We ran r2SCAN+rVV10 on C7H12Cl3NO4 (space group P-1) and found that its unit cell volume (54 atoms) is 556.7 Å³. When intermetallic ScNi (space group Pm-3m, #221) is calculated with r2SCAN+rVV10, the cell volume V (Z = 1) is 30.82 Å³. We ran LDA on zirconium carbide (ZrC) (space group P63mc, #186) and found that its cell volume (Z = 4) is 115.5 Å³ and its volume per atom is 14.44 Å³. When nickel palladium germanide (Ni3PdGe4) (space group Cc, #9) is calculated with MACE-MPA-0 (machine-learned potential), the unit cell volume is 463.2 Å³ and the number of formula units Z is 4. When yttrium gallium nitride (YGaN2) (space group P4/mmm, #123) is calculated with r²SCAN, the unit cell volume (Z = 1) is 50.39 Å³. We ran HSE06 on Sr5Sb2OTe (space group P4/mmm, #123) and found that its unit cell volume is 292.8 Å³, its number of formula units Z is 1 and its volume per atom is 32.53 Å³. When lanthanum aluminum silicide (LaAlSi2) (space group Pnma, #62) is calculated with r²SCAN, the unit cell volume is 652.2 Å³ and the number of atoms in the cell is 32. We ran r2SCAN+rVV10 on silver beryllium fluoride (AgBeF3) (space group Cmc21, #36) and found that its conventional cell volume (20 atoms) is 234.2 Å³. We ran HSE06 on intermetallic CdCrRh4Ga2 (space group P4/mmm, #123) and found that its unit cell volume is 113.7 Å³ and its number of formula units Z is 1. We ran PBEsol on zirconium titanium antimonide (ZrTi5Sb2) (space group P-4m2, #115) and found that its cell volume (8 atoms) is 142.6 Å³. We ran r²SCAN on strontium germanide (Sr7Ge6) (space group Pnma, #62) and found that its cell volume (52 atoms) is 1580 Å³. When PdMoTe4 (space group P2/m) is calculated with r2SCAN+rVV10, the volume of the unit cell is 154.4 Å³, the number of formula units Z is 1 and the volume per atom is 25.74 Å³. When Lu2Si2O7 (space group Fd-3m, #227) is calculated with PBEsol, the cell volume V is 859.2 Å³ and the number of atoms in the cell is 88. When Al5NAs2Sb2 (space group Cm, #8) is calculated with PBEsol, the cell volume (20 atoms) is 456.6 Å³ and the volume per atom is 22.83 Å³. When lanthanum manganese iron silicide (LaMnFeSi2) (space group I-4m2, #119) is calculated with r²SCAN, the cell volume (10 atoms) is 175.2 Å³. We ran r2SCANh on Sn4GePI (space group Fdd2, #43) and found that its unit-cell volume is 1689 Å³ and its number of formula units Z is 8.